Calculated properties

TaFe2B2 (space group P2_1/m) was studied in r²SCAN, where its spin contribution to the total magnetic moment with SOC equals 0.72 μB per formula unit.

Na4Cd3PaO8 (space group R-3m) was studied in r²SCAN, where its spin contribution to the total magnetic moment with SOC equals 0.97 μB per formula unit.

Within r2SCAN+rVV10, Ba2ZnSb (space group Amm2) is found to have a spin contribution to the total magnetic moment with SOC of 0.66 μB per formula unit.